Calculated properties

Co13Sn3 (space group No. 221) by DFT (PBEsol) (remark: another spin order may be lower) => magnetic moment 18.27 μB per formula unit
K5AgPb3I12 (space group Pm) by HSEsol => magnetic moment per formula unit 0.00 μB
Hf3V2Se9Te (space group P3m1) by r2SCAN+rVV10 (remark: another spin order may be lower) => total magnetic moment per formula unit 2.21 μ_B
RuCoNiCu2Al5 (space group Amm2) by DFT (r2SCAN) (remark: another spin order may be lower) => magnetic moment 0.50 μB/formula unit
Li2LuTl (space group No. 225) by DFT (r2SCAN) => total magnetic moment 0.00 μB per formula unit
LaSm3Fe4O12 (space group No. 6) by r2SCAN+U (remark: 4f moments left out) => magnetic moment 0.00 μB/formula unit
AgCo4MnSe8 (space group No. 216) by sX-LDA (remark: another spin order may be lower) => total magnetic moment per formula unit 4.00 μ_B
La3GaO6 (space group No. 36) by DFT (r2SCAN) => net magnetic moment 0.00 μB/formula unit
cubic perovskite BaFeO3 by DFT-LDA => total spin moment 3.43 μB/formula unit
PdBi (space group No. 63) by DFT (r2SCAN) => magnetic moment per formula unit 0.00 μB
Cr2FeGaN (space group No. 123) by DFT (PBEsol) (remark: other calculations of this phase find no net moment) => total magnetic moment per formula unit 1.40 μB
Tl2BaPbTe4 (space group I-42m) by r2SCAN+rVV10 => net moment 0.00 μB/formula unit
CsMnOsO6 (space group No. 162) by WC (remark: another spin order may be lower) => total magnetic moment per formula unit 1.67 μB
Co2FeAl (space group No. 123) by DFT (r2SCAN) => magnetic moment per formula unit 5.15 μB
PtBe2 (space group Fddd) by DFT (r2SCAN) => net moment 0.00 μB/formula unit
CaMg (space group No. 221) by DFT (r2SCAN) => total spin moment per formula unit 0.00 μB
Y3ScPd2 (space group No. 71) by DFT (r2SCAN) => total spin moment per formula unit 0.00 μB
Fe9Sn (space group C2/m) by DFT (r2SCAN) => magnetic moment per formula unit 23.45 μB
Ti6GaC5Sb (space group No. 11) by DFT (r2SCAN) => magnetic moment 0.00 μB/formula unit
HfCrS2Te2 (space group No. 10) by rev-vdW-DF2 (remark: another spin order may be lower) => net magnetic moment 2.49 μB/formula unit
BiScCr2O8 (space group No. 22) by r2SCAN+U => magnetic moment 2.00 μB/formula unit
Fr2AuBr5 (space group No. 123) by DFT (r2SCAN) (remark: the magnetic order is undecided) => magnetic moment per formula unit 0.00 μB
HfVPtSe6 (space group No. 156) by DFT (r2SCAN) (remark: another spin order may be lower) => net magnetic moment 1.23 μB/formula unit
Hf8Al2Bi2N5 (space group P-3m1) by DFT (r2SCAN) => total magnetic moment per formula unit 0.00 μ_B